Computed values

At the DFT-r2SCAN level, monoclinic Ca2PtGaO6 in P2_1/c, No. 14 shows a main component V_zz of the EFG tensor at Ca of -2.36 ×10²¹ V/m², an electric field gradient asymmetry η at the calcium nucleus of 0.27, a modulus of the calcium nuclear quadrupole coupling e²Qq/h of 2.33 MHz, a highest Ca NQR frequency of 0.495 MHz, a main component V_zz of the EFG tensor at Ga of -1.12 ×10²¹ V/m² and an electric field gradient asymmetry η at the gallium nucleus of 0.51.
According to DFT-r2SCAN, monoclinic SrPt2S4 in P2_1/m, No. 11 has a modulus of rigidity (G) of 20.2 GPa, an elastic modulus of 54.1 GPa, a lateral contraction ratio ν of 0.34, a D_calc of 6.67 g/cm3, a hydrostatic bulk modulus of 55.4 GPa and an elastic anisotropy index Aᵁ of 1.5.
At the DFT-HSE06 level, stannite-type copper zinc tin sulfide (uniaxial [100] strain of +2.25%, laterally clamped) shows a calculated energy band gap of 1.17 eV.
At the DFT-r2SCAN level, orthorhombic Mg4In2Bi in Cmcm, No. 63 shows a DOS at the Fermi level of 0.37 per eV per atom.